We ran r²SCAN+rVV10 on orthorhombic InTeI (Pmn2_1) and found that its magnetic moment per atom is 0.00 μB per atom.